Calculated properties

Task: estimate the r²SCAN result for ordered Hf0.75Zr0.25N (#187).
Answer: lowest optical phonon frequency at Γ (imaginary shown as negative) 91.76 cm^-1